DFT results

InAl4Sb4As (Cm)
functional: GGA-PBEsol
remark: without LO-TO splitting
top zone-centre optical mode: 332 1/cm

BiCmBr6 (C2, no. 5)
functional: r2SCAN+rVV10
electric field gradient V_zz at Bi: -0.25 ×10²¹ V/m²
Bi quadrupolar asymmetry parameter η_Q: 0.59
magnitude of C_Q(Bi): 2.55 MHz
maximum bismuth nuclear quadrupole resonance (NQR) frequency: 0.413 MHz